Computed values

Formula & Space group & Case & Method & Transverse speed of sound in a polycrystal [km/s] & Elastic Debye temperature [K] \\
\hline
Ni₄TiZrSi₄ & Cmmm, #65 & - & MACE-MPA-0 (machine-learned potential) & 3.732 & 521.5 \\
Mg2HfGe3O10 & Cm & - & MACE-MPA-0 (machine-learned potential) & 3.549 & 519.9 \\
PdTa₃ & Cmmm, #65 & 8 GPa & DFT (PBEsol) & 2.119 & 280.9 \\
Y₅LaSbAs₅ & P1, #1 & - & PET-OMAD-S (machine-learned potential) & 2.543 & 286.9 \\